First-principles data

At the r2SCAN level, CaCr$_2$As$_2$ [I4/mmm] shows a highest vibration at Γ, without the longitudinal shift of 261 cm⁻¹, a lowest optical vibration of 109 cm⁻¹ and a frequency of Ca in step with its own copies of 119 cm⁻¹. According to r2SCAN, Li$_2$MgPb$_3$ [P$\bar{3}$m1] has a least plasma energy over polarisations of 8.60 eV, a share of sunlight that a flat surface absorbs of 10 %, a plasmonic quality −ε1/ε2 at 633 nm of 6.59, a reflectance at 633 nm of 94 %, a transmittance of daylight through a film 10 nm thick of 45 % and a contrast of the reflectance between polarisations at 633 nm of 0 points.